Calculated properties

DFT-HSE06 predicts that V4MoSe10 (R3m) has a calculated smallest valence-to-conduction band separation at the same k-point of 0.48 eV.
DFT-HSE06 gives ZnBe₂Cl₆ (C2/c) a calculated smallest valence-to-conduction band separation at the same k-point of 6.58 eV and a calculated band gap with SOC of 6.53 eV.
DFT-HSE06 predicts that KNaSi₂O₅ (P-1) has a calculated smallest valence-to-conduction band separation at the same k-point of 6.25 eV.
DFT-HSE06 gives Mn(PF₆)₂ (P-1) a calculated smallest valence-to-conduction band separation at the same k-point of 7.36 eV.
DFT-HSE06 predicts that Cs3SbSe3 (P213) has a calculated smallest valence-to-conduction band separation at the same k-point of 3.09 eV, a calculated band gap with SOC of 3.00 eV and a calculated spin-orbit-corrected direct band-gap energy of 3.02 eV.
DFT-HSE06 predicts that MoP₅O₁₅ (P2₁/m) has a calculated smallest valence-to-conduction band separation at the same k-point of 1.03 eV.
DFT-HSE06 predicts that Pb2P2S6 (P21/c) has a calculated smallest valence-to-conduction band separation at the same k-point of 3.16 eV, a calculated band gap with SOC of 2.66 eV and a calculated spin-orbit-corrected direct band-gap energy of 2.82 eV. Measurements on it find a band gap of 2.57 eV and a band gap of 2.46 eV (monoclinic).
DFT-HSE06 gives TcTeS (F-43m) a calculated smallest valence-to-conduction band separation at the same k-point of 0.63 eV, a calculated band gap with SOC of 0.16 eV and a calculated spin-orbit-corrected direct band-gap energy of 0.50 eV.